With DFT-r2SCAN, we obtain for La6RuPt3 (space group P2_1/c, #14) a convex hull distance ΔE_hull of 37 meV per atom, an energy of cohesion of 5.54 eV atom⁻¹, a Fermi-level density of states of 0.61 per eV per atom, a band-structure Sommerfeld coefficient γ_band of 14.4 mJ/(mol K²), a ρ_calc of 8.49 g/cc and an energy of formation including the spin-orbit interaction of -0.823 eV atom⁻¹.
With DFT-r2SCAN, we obtain for Sc2MnPt9 (space group P4/mmm, #123) a convex hull distance ΔE_hull of 7 meV per atom, an energy of cohesion of 6.11 eV atom⁻¹, a Fermi-level density of states of 0.77 per eV per atom, a band-structure Sommerfeld coefficient γ_band of 21.7 mJ/(mol K²), a ρ_calc of 16.98 g/cc and an energy of formation including the spin-orbit interaction of -0.882 eV atom⁻¹.
With DFT-r2SCAN, we obtain for TaRu2Zn (space group P4/mmm) a convex hull distance ΔE_hull of 62 meV per atom, an energy of cohesion of 5.85 eV atom⁻¹, a Fermi-level density of states of 0.58 per eV per atom, a band-structure Sommerfeld coefficient γ_band of 5.52 mJ/(mol K²), a ρ_calc of 12.9 g/cc and an energy of formation including the spin-orbit interaction of -0.349 eV atom⁻¹.
Calculations on YNi4Sn2 (space group I4/mcm, #140) with DFT-r2SCAN yield a convex hull distance ΔE_hull of 5 meV per atom, an energy of cohesion of 4.56 eV atom⁻¹, a Fermi-level density of states of 0.59 per eV per atom, a band-structure Sommerfeld coefficient γ_band of 9.73 mJ/(mol K²), a ρ_calc of 8.31 g/cc and an energy of formation including the spin-orbit interaction of -0.385 eV atom⁻¹.
With DFT-r2SCAN, we obtain for CaMg2 (space group Fd-3m, #227) a convex hull distance ΔE_hull of 0.0 meV per atom, an energy of cohesion of 1.96 eV atom⁻¹, a Fermi-level density of states of 0.60 per eV per atom, a band-structure Sommerfeld coefficient γ_band of 4.23 mJ/(mol K²) and a ρ_calc of 1.73 g/cc.
Calculations on YNiAl6 (space group P4/mmm, #123) with DFT-r2SCAN yield a convex hull distance ΔE_hull of 50 meV per atom, an energy of cohesion of 4.20 eV atom⁻¹, a Fermi-level density of states of 0.18 per eV per atom, a band-structure Sommerfeld coefficient γ_band of 3.28 mJ/(mol K²) and a ρ_calc of 3.61 g/cc.
With DFT-r2SCAN, we obtain for AgAu6Ga (space group Amm2, #38) a convex hull distance ΔE_hull of 49 meV per atom, an energy of cohesion of 3.32 eV atom⁻¹, a Fermi-level density of states of 0.26 per eV per atom, a band-structure Sommerfeld coefficient γ_band of 4.88 mJ/(mol K²), a ρ_calc of 16.31 g/cc and an energy of formation including the spin-orbit interaction of -0.041 eV atom⁻¹.
Calculations on Y3Mg3PdCuAg (space group P-6, #174) with DFT-r2SCAN yield a convex hull distance ΔE_hull of 0.0 meV per atom, an energy of cohesion of 3.55 eV atom⁻¹, a Fermi-level density of states of 0.81 per eV per atom, a band-structure Sommerfeld coefficient γ_band of 17.10 mJ/(mol K²) and a ρ_calc of 5.14 g/cc.
With DFT-r2SCAN, we obtain for LaY2Zr (space group R3m) a convex hull distance ΔE_hull of 104 meV per atom, an energy of cohesion of 4.36 eV atom⁻¹, a Fermi-level density of states of 1.05 per eV per atom, a band-structure Sommerfeld coefficient γ_band of 9.92 mJ/(mol K²) and a ρ_calc of 5.43 g/cc.
With r2SCAN+rVV10, we obtain for BaAg2GaTe4 (space group I-42m, #121) a convex hull distance ΔE_hull of 45 meV per atom, an energy of cohesion of 3.37 eV atom⁻¹, a Fermi-level density of states of 0.42 per eV per atom, a band-structure Sommerfeld coefficient γ_band of 7.92 mJ/(mol K²), a ρ_calc of 6.24 g/cc and an energy of formation including the spin-orbit interaction of -0.664 eV atom⁻¹.
With r2SCAN+rVV10, we obtain for Ba5BiI5 (space group C2/m, #12) a convex hull distance ΔE_hull of 26 meV per atom, an energy of cohesion of 3.61 eV atom⁻¹, a Fermi-level density of states of 0.43 per eV per atom, a band-structure Sommerfeld coefficient γ_band of 11.1 mJ/(mol K²), a ρ_calc of 5.03 g/cc and an energy of formation including the spin-orbit interaction of -1.691 eV atom⁻¹.
With DFT-r2SCAN, we obtain for V3Te4 (space group C2/m, #12) a convex hull distance ΔE_hull of 0.0 meV per atom, an energy of cohesion of 3.89 eV atom⁻¹, a Fermi-level density of states of 0.60 per eV per atom, a band-structure Sommerfeld coefficient γ_band of 9.94 mJ/(mol K²), a ρ_calc of 6.42 g/cc and an energy of formation including the spin-orbit interaction of -0.588 eV atom⁻¹.